Calculated properties

crystal, space group, system, method, result
elpasolite Cs2LiLuCl6, -, -, hybrid DFT (HSE06), volume 28.9 Å³ per atom
BaDy2PdO5, No. 127, -, DFT (r2SCAN), rms displacement of O along c at 298 K 0.084 Å; rms thermal displacement of O atoms normal to the c axis at 298 K 0.091 Å
La2FeSbO7, No. 74, -, r²SCAN+U, mh* along a 1.8 m_e; effective hole mass parallel to b 4.5 m_e; mh* (∥ c) 5.5 m_e
Ba3Sr4(BO3)3F5, No. 186, -, DFT (r2SCAN), distance between the nearest boron and oxygen atoms 1.38 Å; distance between the nearest strontium and fluorine atoms 2.40 Å; distance between the nearest barium and oxygen atoms 2.69 Å; distance between the nearest barium and fluorine atoms 2.71 Å
NbRu3Co2, P-6m2, -, r²SCAN+rVV10, DOS near EF (about ±0.2 eV) 1.127 states/eV per atom; near-EF spin polarization -1.44 %; maximum atom-resolved spin moment 1.753 Bohr magnetons
Hf2V3Ni, No. 166, -, DFT (r2SCAN), SC gap 0.67 meV; relative spread of the superconducting gap 44 %; λL 78 nm; coherence length 48 nm; electronic specific heat coefficient γ including electron-phonon enhancement 23 mJ/(K² mol of formula units); N(EF) for both spins 0.97 per eV per atom
Rh2PdZn4, I4/mmm, -, DFT (r2SCAN), color coordinate L* 80; color coordinate a* -1; color parameter b* 4; C* value in CIELAB color space 4
Ag4AuBr5, R3m, -, hybrid DFT (HSE06), calculated band gap 1.17 eV
Tl2TiBr6, C2/m, -, hybrid DFT (HSE06), volume 32.8 Å³ per atom
Tl2SbI5, No. 12, -, r²SCAN+rVV10, average Tl Bader charge 0.62 e; average Sb Bader charge 1.03 e; average I Bader charge -0.45 e
CaMnO2, No. 15, -, r²SCAN+U, largest site-resolved magnetic moment 4.25 Bohr magnetons; magnetization 0.00 T; magnetic energy difference ΔE = E_other − EFM (lowest-energy other order) -22.4 meV per magnetic atom
W4O10(PO4), P212121, "(010) surface, ending in WO5 (out of W3O9) over W2O10P2", DFT (r2SCAN), workfunction 7.44 eV